We ran r2SCAN+rVV10 on Tl6MgI2Br6 in Fm-3m and found that its theoretical smallest direct gap including spin–orbit coupling (SOC) is 2.18 eV. We ran r2SCAN+rVV10 on monoclinic Hg₅RbBr₁₁ in C2/m and found that its theoretical smallest direct gap including spin–orbit coupling (SOC) is 2.54 eV. We ran r2SCAN+rVV10 on yellow-phase CsSnI3 in Pnma and found that its theoretical smallest direct gap including spin–orbit coupling (SOC) is 2.20 eV. When orthorhombic RhSbO₄ in Imma is calculated with r²SCAN, the theoretical smallest direct gap including spin–orbit coupling (SOC) is 1.92 eV.